First-principles data

crystal; space group; functional; plasma energy ħω_p [eV]; Fermi velocity vF (rms) [×10⁵ m/s]; ρλ [×10⁻¹⁶ Ω m²]; lowest plasma frequency ωp [eV]; largest principal plasma frequency [eV]; electrical resistivity times electron mean free path (ρ·λ) for transport along the best axis [×10⁻¹⁶ Ω m²]
Ca2MgNi4As3; P-4m2; r2SCAN; 3.82; 4.07; 14.2; 3.81; 3.83; 13.4
tetragonal Ti₆CN₂; P4₂/mnm, tetragonal; r2SCAN; 3.31; 3.30; 15.4; 2.99; 3.87; 11.2
Y6Zn5Si; Cmmm; r2SCAN; 2.74; 2.76; 20.3; 2.34; 2.93; 17.5
monoclinic Hf₂Au₆Ga; C2/m, monoclinic; r2SCAN; 3.98; 6.61; 21.8; 3.14; 4.61; 16.6
rhombohedral La₆RhIr₂N; R3, rhombohedral; r2SCAN; 0.92; 1.94; 123; 0.81; 0.97; 115
orthorhombic MoNiPt₂; Pmmm, orthorhombic; r2SCAN; 6.09; 5.25; 7.30; 4.98; 7.30; 5.35
trigonal Sr₂IrZn₆; P-3m1, trigonal; r2SCAN; 4.22; 5.76; 16.7; 4.13; 4.41; 15.8
monoclinic Ba₃Al₂Ge₄; C2/m, monoclinic; r2SCAN; 2.09; 2.97; 36.5; 1.49; 2.36; 29.9
trigonal CoNi₂Cu₂; P-3m1, trigonal; r2SCAN; 6.95; 5.23; 6.27; 6.07; 7.36; 5.30
Ca2ScTcO6; P21/c; r2SCAN; 0.37; 0.69; 278; 0.30; 0.41; 230
tetragonal Au₁₄InSn; P4/mmm, tetragonal; r2SCAN; 6.91; 10.2; 11.0; 6.66; 7.03; 10.8
MgPd3Ga; Cmcm; r2SCAN; 5.92; 7.28; 10.9; 5.59; 6.41; 9.18